Compound	Space group	Method	Remark	Result
BeZn4S4Te	R3m	DFT-PBEsol	-	cell volume (hexagonal axes, 30 atoms) 594.1 Å³; volume per atom 19.80 Å³
Sn3Te2Br2	R-3m	r2SCAN+rVV10	-	cell volume (hexagonal axes, Z = 3) 686.5 Å³
LiNbO3-type TaLiO3	-	BEEF-vdW	-	cell volume (hexagonal axes) 325.2 Å³; number of atoms in the cell 30
monoclinic AlSrSiN3	#9	r2SCAN+rVV10	-	cell volume 291.6 Å³; number of atoms in the cell 24
tetragonal CuO	#129	rev-vdW-DF2	-	cell volume (Z = 2) 47.24 Å³
Zr2Bi	C2/m	DFT-r2SCAN	-	cell volume (Z = 4) 292.9 Å³; volume per atom 24.41 Å³
rhombohedral SnCdMg3O6	#160	DFT-r2SCAN	-	cell volume (hexagonal axes) 439.0 Å³; number of formula units Z 3; volume per atom 13.30 Å³
monoclinic HfTl2Cl2Br4	#12	DFT (LDA)	-	cell volume (Z = 2) 493.5 Å³
beta-GaSe	P63/mmc	r2SCAN+rVV10	-	cell volume 196.7 Å³; number of atoms in the cell 8
Zr4Pd4In2BiSb	I-4	PET-OMAD-S (machine-learned potential)	-	cell volume (Z = 2) 509.0 Å³
AgI	Fm-3m	PET-OMat-S (machine-learned potential)	-	cell volume 232.2 Å³; number of atoms in the cell 8
cubic Ga3AlSb4	#215	DFT-PBEsol	-	cell volume 229.4 Å³; number of formula units Z 1; volume per atom 28.67 Å³
orthorhombic Ti2GeSi3	#21	PET-OMAD-S (machine-learned potential)	-	cell volume 341.2 Å³; number of formula units Z 4
LaAu	Pnma	DFT-r2SCAN	-	cell volume 220.9 Å³; number of formula units Z 4
Ti4IrCo	P4/mmm	DFT-PBEsol	-	cell volume (Z = 1) 85.92 Å³; volume per atom 14.32 Å³
trigonal AlIn2Sb2As	#156	PET-OMAD-S (machine-learned potential)	-	cell volume 183.4 Å³; number of atoms in the cell 6
orthorhombic BiSr6Se4	#63	r2SCAN+rVV10	-	cell volume (Z = 4) 1467 Å³
cubic SnRb2Br6	-	r2SCAN+rVV10	-	cell volume 1187 Å³; number of formula units Z 4
cubic Pt3HfB	#221	DFT-r2SCAN	-	cell volume (5 atoms) 76.30 Å³
tetragonal Pd2MnTi	#123	DFT-r2SCAN	-	cell volume (4 atoms) 59.40 Å³
TaMoC2	P4/mmm	PET-MAD-S 1.6 (machine-learned potential)	-	cell volume (Z = 1) 42.94 Å³
hexagonal BaCl2	#189	r2SCAN+rVV10	-	cell volume (Z = 3) 259.0 Å³
cristobalite-type GeO2	#92	DFT-HSE06	doubtful: two programs disagree under PBEsol	cell volume 187.4 Å³; number of atoms in the cell 12; volume per atom 15.62 Å³
TbTiVN4	Pna21	r2SCAN+rVV10	-	cell volume (28 atoms) 363.2 Å³
monoclinic Mo3TaN4	#12	DFT-PBEsol	-	cell volume (16 atoms) 159.9 Å³
tetragonal NiCaN	#123	MACE-MPA-0 (machine-learned potential)	-	cell volume (Z = 1) 44.71 Å³
monoclinic V2MgS2O4	#12	DFT-PBEsol	-	cell volume (18 atoms) 282.7 Å³; volume per atom 15.71 Å³
PbSiGe16C2	Pm	DFT-PBEsol	-	cell volume 428.8 Å³; number of atoms in the cell 20
orthorhombic Al2Ca2O5	#46	DFT (LDA)	-	cell volume 393.7 Å³; number of formula units Z 4
orthorhombic Ti3ZrN2	#38	DFT-HSE06	-	cell volume (12 atoms) 156.4 Å³
monoclinic HfH2S2	#12	DFT (LDA)	-	cell volume 171.0 Å³; number of atoms in the cell 10
monoclinic OsO2F	#15	r2SCAN+rVV10	-	cell volume 202.6 Å³; number of formula units Z 4